* NbSi5C6 (P3m1): PET-OMAD-S (machine-learned potential) enthalpy of formation -0.12 eV atom⁻¹
* trigonal ZrNiZnAl (P-3m1, #164): GGA-PBEsol (remark: without LO-TO splitting) maximum zone-center phonon frequency (no LO-TO splitting) 324 1/cm
* monoclinic CdGeAsP (Cc, #9), Al atom occupying a Ge lattice site, optimal growth conditions for forming the defect: r2SCAN with HSE06 band edges midgap formation energy 0.33 eV
* tetragonal TiVIn<sub>2</sub> (P4/mmm, #123): r²SCAN calculated band gap 0.00 eV
* tetragonal Ra<sub>2</sub>CuWO<sub>6</sub> (I4/mmm, #139): r2SCAN shifted to the HSE06 gap RI at 589 nm (polarization ⊥ c) 2.37, refractive index along the c axis at 589 nm 2.10
* CaMg<sub>2</sub>Bi<sub>2</sub>(0001) [P-3m1] with a BP(110) [F-43m] overlayer: r2SCAN+rVV10 with HSE06 band edges band offset VBM(BP) − VBM(CaMg<sub>2</sub>Bi<sub>2</sub>) -1.25 eV
* cubic La<sub>2</sub>Mn<sub>2</sub>O<sub>7</sub> (Fd-3m, #227): HSE calculated band gap 2.04 eV
* hexagonal indium manganite (P6<sub>3</sub>cm, #185): r2SCAN+U shifted to the HSE06 gap n<sub>∞</sub> 2.15, optical dielectric constant 4.63, refractive index at 589 nm 2.28, long-wavelength Δn 0.106, optical anisotropy Δn (589 nm) 0.063, absorption threshold for vertical transitions at α = 1 μm⁻¹ 2.50 eV
* rhombohedral BiSbTe<sub>3</sub> (R3m, #160), electrons as charge carriers: r2SCAN + SOC (remark: The undoped crystal's own electrons and holes change the coefficient by 10 μV/K or more up to 10¹⁹ per cm³ at 300 K, up to 10¹⁹ at 600 K and up to 10²⁰ at 900 K, and the second set's often at heavier doping and lower temperature too. Those values, of which some even have their sign reversed, hang on the gap, and on giving electrons and holes the same relaxation time. r2SCAN usually makes a gap too narrow. HSE06 gives these bands a gap of 0.06 eV) highest power factor normalised by the relaxation time at 600 K with a Seebeck coefficient of magnitude no less than 100 microvolts per K 10 ×10¹⁰ W/(m K² s)
* WPd2Au (R-3m): r²SCAN resistivity–mean free path product along the worst axis 13.6 ×10⁻¹⁶ Ω m²
* rhombohedral SrHf<sub>4</sub>(PO<sub>4</sub>)<sub>6</sub> (R-3, #148), at 300 kelvin: r²SCAN wavenumber below which modes carry 50% of the heat in a polycrystal with 100 nm grains 56 1/cm
* Hf2GaN (R-3m), -1.5% uniaxial strain along [11-20]: GGA-PBEsol density of states within about 0.2 eV of the Fermi energy 0.339 states/eV per atom, Fermi-surface average of v<sub>F</sub> 5.155 10⁵ m/s, E<sub>strained</sub> − E<sub>unstrained</sub> 2.715 meV atom⁻¹, uniaxial stress (+ tensile, − compressive) -3.780 GPa
* Li5Hf2F13 (C2/m): r2SCAN shifted to the HSE06 gap n<sub>∞</sub> 1.46, optical dielectric constant 2.14, refractive index at 589 nm 1.47, long-wavelength Δn 0.006, optical anisotropy Δn (589 nm) 0.006, constringence 98
* hexagonal TiTa<sub>2</sub>S<sub>6</sub> (P6<sub>3</sub>/mcm, #193): r²SCAN enthalpy of formation -1.24 eV atom⁻¹
* monoclinic Na<sub>3</sub>LiPb<sub>2</sub>O<sub>6</sub> (C2/m, #12): r²SCAN u<sub>rms</sub>(Pb) along a at 298 K 0.065 angstrom, root-mean-square displacement of lead atoms along b at 298 K 0.064 angstrom, rms displacement of Pb along c at 298 K 0.075 angstrom, u<sub>rms</sub>(O) along a at 298 K 0.089 angstrom, root-mean-square displacement of oxygen atoms along b at 298 K 0.090 angstrom, rms displacement of O along c at 298 K 0.089 angstrom
* monoclinic copper(II) uranate (CuUO<sub>4</sub>) (P2<sub>1</sub>/c, #14): r2SCAN+U energy above the ground-state hull 6 meV atom⁻¹, density 7.71 g/cc, formation energy with SOC -2.540 eV atom⁻¹